First-principles data

α-PbO2 / r2SCAN+SOC (remark: The undoped crystal's own electrons and holes change the coefficient by 10 μV/K or more up to 10²¹ per cm³ at 300 K, up to 10²¹ at 600 K and up to 10²¹ at 900 K, and the second set's often at heavier doping and lower temperature too. Those values, of which some even have their sign reversed, hang on the overlap, and on giving electrons and holes the same relaxation time. r2SCAN can close a real gap) / undoped Seebeck coefficient at room temperature -53 μV K⁻¹ / undoped Seebeck coefficient at 600 K -59 μV K⁻¹ / undoped Seebeck coefficient at 900 K -64 μV K⁻¹
hexagonal intermetallic KTl (P6_3/mmc) / r2SCAN+SOC (remark: The undoped crystal's own electrons and holes change the coefficient by 10 μV/K or more up to 10²⁰ per cm³ at 300 K, up to 10²⁰ at 600 K and up to 10²⁰ at 900 K, and the second set's often at heavier doping and lower temperature too. Those values, of which some even have their sign reversed, hang on the overlap, and on giving electrons and holes the same relaxation time. r2SCAN can close a real gap) / undoped Seebeck coefficient at room temperature 25 μV K⁻¹ / undoped Seebeck coefficient at 600 K 10 μV K⁻¹
monoclinic scandium iridium carbide (Sc3IrC4) (C2/m) / r2SCAN+SOC (remark: The undoped crystal's own electrons and holes change the coefficient by 10 μV/K or more up to 10²¹ per cm³ at 300 K, up to 10²¹ at 600 K and up to 10²¹ at 900 K, and the second set's often at heavier doping and lower temperature too. Those values hang on the overlap, and on giving electrons and holes the same relaxation time. r2SCAN can close a real gap) / intrinsic S at room temperature along the principal axis with the smallest σ 37 μV K⁻¹ / intrinsic S at T = 600 K along the principal axis with the smallest σ 35 μV K⁻¹ / intrinsic S at T = 900 K along the principal axis with the smallest σ 35 μV K⁻¹
monoclinic SbS2 (C2/m) / r2SCAN+SOC (remark: The undoped crystal's own electrons and holes change the coefficient by 10 μV/K or more up to 10¹⁹ per cm³ at 900 K, and the second set's often at heavier doping and lower temperature too. Those values hang on the gap, and on giving electrons and holes the same relaxation time. r2SCAN usually makes a gap too narrow. HSE06 gives these bands a gap of 1.34 eV) / undoped Seebeck coefficient at 600 K -259 μV K⁻¹ / undoped Seebeck coefficient at 900 K -203 μV K⁻¹
SrGa2Te4 (I422) / r2SCAN+SOC (remark: The undoped crystal's own electrons and holes change the coefficient by 10 μV/K or more up to 10¹⁸ per cm³ at 600 K and up to 10¹⁹ at 900 K, and the second set's often at heavier doping and lower temperature too. Those values, of which some even have their sign reversed, hang on the gap, and on giving electrons and holes the same relaxation time. r2SCAN usually makes a gap too narrow. HSE06 gives these bands a gap of 0.71 eV) / undoped Seebeck coefficient at room temperature -212 μV K⁻¹ / undoped Seebeck coefficient at 600 K -164 μV K⁻¹ / undoped Seebeck coefficient at 900 K -136 μV K⁻¹
alpha-AgSbS2 (C2/c) / r2SCAN+SOC / intrinsic S at T = 900 K along the principal axis with the smallest σ 329 μV K⁻¹
triclinic TeSe3O (P1) / HSE06+SOC / intrinsic thermopower along the most conductive direction at 900 K 716 μV K⁻¹
monoclinic Bi2AsS2 (C2/m) / HSE06+SOC / intrinsic thermopower along the most conductive direction at room temperature -91 μV K⁻¹ / intrinsic thermopower along the most conductive direction at 600 K -120 μV K⁻¹ / intrinsic thermopower along the most conductive direction at 900 K -138 μV K⁻¹ / intrinsic Seebeck coefficient along the second most conductive axis at room temperature 156 μV K⁻¹ / intrinsic Seebeck coefficient along the second most conductive axis at 600 K 129 μV K⁻¹ / intrinsic Seebeck coefficient along the second most conductive axis at 900 K 122 μV K⁻¹
ZrOsSi (Pnma) / HSE06+SOC / Seebeck coefficient along a at zero doping and T = 300 K -158 μV K⁻¹ / Seebeck coefficient along a at zero doping and T = 600 K -146 μV K⁻¹ / Seebeck coefficient along a at zero doping and T = 900 K -144 μV K⁻¹ / intrinsic b-axis thermopower at room temperature -99 μV K⁻¹ / intrinsic b-axis thermopower at 600 K -35 μV K⁻¹ / intrinsic b-axis thermopower at 900 K 34 μV K⁻¹
WCoB (Pnma) / r2SCAN+SOC (remark: The undoped crystal's own electrons and holes change the coefficient by 10 μV/K or more up to 10²¹ per cm³ at 300 K, up to 10²¹ at 600 K and up to 10²¹ at 900 K, and the second set's often at heavier doping and lower temperature too. Those values, of which some even have their sign reversed, hang on the overlap, and on giving electrons and holes the same relaxation time. r2SCAN can close a real gap. HSE06 gives these bands no gap) / Seebeck coefficient along a at zero doping and T = 300 K -11 μV K⁻¹ / Seebeck coefficient along a at zero doping and T = 600 K -18 μV K⁻¹ / Seebeck coefficient along a at zero doping and T = 900 K -20 μV K⁻¹ / intrinsic b-axis thermopower at room temperature -10 μV K⁻¹ / intrinsic b-axis thermopower at 600 K -16 μV K⁻¹ / intrinsic b-axis thermopower at 900 K -17 μV K⁻¹
orthorhombic Bi2OSe2 (Cmc2_1) / r2SCAN+SOC (remark: The undoped crystal's own electrons and holes change the coefficient by 10 μV/K or more up to 10¹⁸ per cm³ at 600 K and up to 10¹⁹ at 900 K, and the second set's often at heavier doping and lower temperature too. Those values, of which some even have their sign reversed, hang on the gap, and on giving electrons and holes the same relaxation time. r2SCAN usually makes a gap too narrow. HSE06 gives these bands a gap of 0.79 eV) / Seebeck coefficient Sc of the undoped material at room temperature -325 μV K⁻¹ / Seebeck coefficient Sc of the undoped material at 600 K -113 μV K⁻¹ / Seebeck coefficient Sc of the undoped material at 900 K -51 μV K⁻¹
trigonal magnesium aluminum selenide (Mg2Al2Se5) (P-3m1) / r2SCAN+SOC / undoped Seebeck coefficient at 900 K -775 μV K⁻¹
monoclinic silver cadmium gallium telluride (AgCdGaTe3) (Cm) / HSE06+SOC / intrinsic S at room temperature along the principal axis with the smallest σ -975 μV K⁻¹ / intrinsic S at T = 600 K along the principal axis with the smallest σ -558 μV K⁻¹ / intrinsic S at T = 900 K along the principal axis with the smallest σ -408 μV K⁻¹
monoclinic lanthanum niobium oxide (LaNb7O12) (P2_1/c) / r2SCAN+SOC (remark: The undoped crystal's own electrons and holes change the coefficient by 10 μV/K or more up to 10¹⁹ per cm³ at 600 K and up to 10²⁰ at 900 K, and the second set's often at heavier doping and lower temperature too. Those values hang on the gap, and on giving electrons and holes the same relaxation time. r2SCAN usually makes a gap too narrow. In the DFT code and without spin-orbit coupling, HSE06 gives these bands a gap of 1.21 eV) / undoped Seebeck coefficient at room temperature 48 μV K⁻¹ / undoped Seebeck coefficient at 600 K 24 μV K⁻¹ / undoped Seebeck coefficient at 900 K 9 μV K⁻¹
rhombohedral mercury cadmium selenide (HgCd4Se5) (R3m) / r2SCAN+SOC (remark: The undoped crystal's own electrons and holes change the coefficient by 10 μV/K or more up to 10¹⁸ per cm³ at 600 K and up to 10¹⁹ at 900 K, and the second set's often at heavier doping and lower temperature too. Those values, of which some even have their sign reversed, hang on the gap, and on giving electrons and holes the same relaxation time. r2SCAN usually makes a gap too narrow. HSE06 gives these bands a gap of 0.86 eV) / undoped Seebeck coefficient at room temperature -594 μV K⁻¹ / undoped Seebeck coefficient at 600 K -318 μV K⁻¹ / undoped Seebeck coefficient at 900 K -224 μV K⁻¹
tetragonal tantalum ruthenium boride (Ta3Ru5B2) (P4/mbm) / HSE06+SOC / Seebeck coefficient along a at zero doping and T = 300 K 11 μV K⁻¹ / Seebeck coefficient along a at zero doping and T = 600 K 25 μV K⁻¹ / Seebeck coefficient along a at zero doping and T = 900 K 46 μV K⁻¹ / Seebeck coefficient Sc of the undoped material at room temperature -7 μV K⁻¹ / Seebeck coefficient Sc of the undoped material at 600 K -12 μV K⁻¹ / Seebeck coefficient Sc of the undoped material at 900 K -15 μV K⁻¹